DFT results

YCo (R-3m) / r2SCAN / net moment: 0.00 μB/formula unit
monoclinic Mg<sub>2</sub>ZnN<sub>2</sub> (C2/c) / r2SCAN / magnetic moment per formula unit: 0.00 μB